Simulation summary

[HSE06 with spin–orbit coupling] AlGaP (Al fraction 0.625)/GaAsP (P fraction 0.6875) heterojunction, coherently strained to (110)-oriented Al0.625Ga0.375P: electron barrier from the first layer into the second = 0.348 eV, hole barrier from the first layer into the second = -0.642 eV, theoretical first layer's gap = 2.237 eV, theoretical second layer's gap = 1.944 eV
[a dielectric-dependent hybrid with spin–orbit coupling] K0.5Ag0.5TaO3/LaGaO3 heterojunction, coherently strained to (001)-oriented SrTiO3 (remark: this method failed a lab check: barrier for electrons): electron barrier from the first layer into the second = 1.919 eV
[HSE06 with spin–orbit coupling] InAsSb (Sb fraction 0.8125)/InSb heterojunction, coherently strained to (001)-oriented InP0.125Sb0.875 (remark: a layer has next to no gap): electron barrier from the first layer into the second = 0.236 eV, hole barrier from the first layer into the second = -0.114 eV, theoretical first layer's gap = -0.0218 eV, theoretical second layer's gap = 0.100 eV
[HSE06 with spin–orbit coupling] Al0.4375Ga0.5625As0.5Sb0.5/GaAs0.375Sb0.625 on InP(001): electron barrier from the first layer into the second = -0.344 eV, hole barrier from the first layer into the second = -0.350 eV, theoretical first layer's gap = 1.342 eV, theoretical second layer's gap = 0.648 eV
[HSE06 with spin–orbit coupling] InGaSb (In fraction 0.5625)/InAlSb (In fraction 0.5) heterojunction, coherently strained to (001)-oriented In0.5625Al0.4375Sb: electron barrier from the first layer into the second = 0.588 eV, hole barrier from the first layer into the second = 0.243 eV, theoretical first layer's gap = 0.135 eV, theoretical second layer's gap = 0.966 eV
[HSE06 with spin–orbit coupling] Al0.875Ga0.125As0.1875P0.8125/GaP heterojunction, coherently strained to (001)-oriented AlP: electron barrier from the first layer into the second = 0.453 eV, hole barrier from the first layer into the second = -0.394 eV, theoretical first layer's gap = 2.090 eV, theoretical second layer's gap = 2.149 eV
[HSE06 with spin–orbit coupling] InP/In0.75Al0.25As0.625P0.375 heterojunction, coherently strained to (001)-oriented InP: electron barrier from the first layer into the second = 0.042 eV, hole barrier from the first layer into the second = -0.192 eV, theoretical first layer's gap = 1.384 eV, theoretical second layer's gap = 1.234 eV
[HSE06 with spin–orbit coupling] ZnCdTe (Zn fraction 0.125)/CdMgTe (Cd fraction 0.4375) heterojunction, coherently strained to (001)-oriented Zn0.25Cd0.75Te: electron barrier from the first layer into the second = 0.479 eV, hole barrier from the first layer into the second = 0.395 eV, theoretical first layer's gap = 1.30 eV, theoretical second layer's gap = 2.18 eV
[HSE06 with spin–orbit coupling] InAlSb (In fraction 0.25)/InAlSb (In fraction 0.5625) heterojunction, coherently strained to (001)-oriented In0.5625Al0.4375Sb: electron barrier from the first layer into the second = -0.294 eV, hole barrier from the first layer into the second = -0.066 eV, theoretical first layer's gap = 1.243 eV, theoretical second layer's gap = 0.883 eV
[HSE06 with spin–orbit coupling] HgCdS (Hg fraction 0.375)/ZnS0.25Se0.0625Te0.6875 heterojunction, coherently strained to (001)-oriented InP: electron barrier from the first layer into the second = 1.316 eV, hole barrier from the first layer into the second = -0.851 eV, theoretical first layer's gap = 1.370 eV, theoretical second layer's gap = 1.835 eV
[a dielectric-dependent hybrid with spin–orbit coupling] K0.5Na0.5NbO3/La0.5Y0.5LuO3 heterojunction, coherently strained to (001)-oriented SrSnO3 (remark: this method failed a lab check: barrier for electrons): electron barrier from the first layer into the second = 3.79 eV
[HSE06 with spin–orbit coupling] Ge/SiGe (Ge fraction 0.40625) heterojunction, coherently strained to (001)-oriented Si0.59375Ge0.40625: electron barrier from the first layer into the second = -0.305 eV, hole barrier from the first layer into the second = 0.618 eV, theoretical first layer's gap = 0.664 eV, theoretical second layer's gap = 0.978 eV
[HSE06 with spin–orbit coupling] SiGe (Ge fraction 0.6875)/Si heterojunction, coherently strained to (110)-oriented Si0.9375Ge0.0625: electron barrier from the first layer into the second = -0.162 eV, hole barrier from the first layer into the second = 0.716 eV, theoretical first layer's gap = 0.553 eV, theoretical second layer's gap = 1.107 eV
[HSE06 with spin–orbit coupling] InGaP (In fraction 0.4375)/GaAs heterojunction, coherently strained to (110)-oriented GaAs: electron barrier from the first layer into the second = -0.171 eV, hole barrier from the first layer into the second = -0.467 eV, theoretical first layer's gap = 1.942 eV, theoretical second layer's gap = 1.304 eV
[HSE06 with spin–orbit coupling] Si0.3125Ge0.59375Sn0.09375/SiGe (Ge fraction 0.09375) heterojunction, coherently strained to (001)-oriented Ge: electron barrier from the first layer into the second = -0.700 eV, hole barrier from the first layer into the second = 0.343 eV, theoretical first layer's gap = 0.838 eV, theoretical second layer's gap = 0.481 eV
[HSE06 with spin–orbit coupling] AlGaN (Al fraction 0.125)/GaN heterojunction, coherently strained to (10−10)-oriented GaN: electron barrier from the first layer into the second = -0.124 eV, theoretical first layer's gap = 3.42 eV, theoretical second layer's gap = 3.22 eV
[HSE06 with spin–orbit coupling] Si0.9375Sn0.0625/Si0.71875Ge0.28125 on Si0.71875Ge0.28125(001): electron barrier from the first layer into the second = 0.091 eV, hole barrier from the first layer into the second = -0.043 eV, theoretical first layer's gap = 0.963 eV, theoretical second layer's gap = 1.011 eV
[a dielectric-dependent hybrid with spin–orbit coupling] CaHfO3/PbHf0.25Sn0.75O3 heterojunction, coherently strained to (001)-oriented CaHfO3 (remark: this method failed a lab check: barrier for electrons): electron barrier from the first layer into the second = -2.482 eV
[HSE06 with spin–orbit coupling] HgMgSe (Hg fraction 0.6875)/CdSSe (Se fraction 0.625) heterojunction, coherently strained to (001)-oriented CdS0.25Se0.75: electron barrier from the first layer into the second = 0.537 eV, hole barrier from the first layer into the second = 0.332 eV, theoretical first layer's gap = 0.709 eV, theoretical second layer's gap = 1.578 eV
[HSE06 with spin–orbit coupling] ZnO/CdZnO (Cd fraction 0.0625) heterojunction, coherently strained to (10−10)-oriented GaN: electron barrier from the first layer into the second = -0.146 eV, theoretical first layer's gap = 2.47 eV, theoretical second layer's gap = 2.29 eV
[HSE06 with spin–orbit coupling] AlAsP (P fraction 0.5)/AlAsP (P fraction 0.625) heterojunction, coherently strained to (110)-oriented AlAs: electron barrier from the first layer into the second = -0.042 eV, hole barrier from the first layer into the second = 0.029 eV, theoretical first layer's gap = 1.984 eV, theoretical second layer's gap = 1.970 eV
[a dielectric-dependent hybrid with spin–orbit coupling] Sr0.5Pb0.5Zr0.75Ti0.25O3/AgTaO3 heterojunction, coherently strained to (001)-oriented NdScO3 (remark: this method failed a lab check: barrier for electrons): electron barrier from the first layer into the second = -0.586 eV
[HSE06 with spin–orbit coupling] InGaP (In fraction 0.75)/InGaP (In fraction 0.625) heterojunction, coherently strained to (110)-oriented In0.75Ga0.25P: electron barrier from the first layer into the second = 0.0290 eV, hole barrier from the first layer into the second = -0.0259 eV, theoretical first layer's gap = 1.56 eV, theoretical second layer's gap = 1.57 eV
[HSE06 with spin–orbit coupling] InGaSb (In fraction 0.5625)/In0.8125Al0.1875As0.3125Sb0.6875 heterojunction, coherently strained to (110)-oriented InAs0.625Sb0.375: electron barrier from the first layer into the second = -0.117 eV, theoretical second layer's gap = 0.379 eV
[HSE06 with spin–orbit coupling] GaAs/InGaP (In fraction 0.6875) heterojunction, coherently strained to (001)-oriented Al0.5Ga0.5As: electron barrier from the first layer into the second = -0.002 eV, hole barrier from the first layer into the second = 0.382 eV, theoretical first layer's gap = 1.288 eV, theoretical second layer's gap = 1.667 eV
[HSE06 with spin–orbit coupling] In0.0625Ga0.9375As/Al0.0625Ga0.9375As0.9375Sb0.0625 on GaAs(001): electron barrier from the first layer into the second = 0.0896 eV, hole barrier from the first layer into the second = -0.0551 eV, theoretical first layer's gap = 1.19 eV, theoretical second layer's gap = 1.23 eV
[HSE06 with spin–orbit coupling] In0.5Al0.4375Ga0.0625As/In0.6875Ga0.3125As0.9375Sb0.0625 on InP(001): electron barrier from the first layer into the second = -0.547 eV, hole barrier from the first layer into the second = -0.378 eV, theoretical first layer's gap = 1.303 eV, theoretical second layer's gap = 0.377 eV
[a dielectric-dependent hybrid with spin–orbit coupling] SrSn0.25Ti0.75O3/PbTiO3 heterojunction, coherently strained to (001)-oriented PbTiO3 (remark: this method failed a lab check: barrier for electrons): electron barrier from the first layer into the second = -0.213 eV
[a dielectric-dependent hybrid with spin–orbit coupling] K0.5Na0.5Ta0.5Nb0.5O3/La0.5Bi0.5Ga0.25Sc0.75O3 heterojunction, coherently strained to (001)-oriented SrTiO3 (remark: this method failed a lab check: barrier for electrons): electron barrier from the first layer into the second = 1.27 eV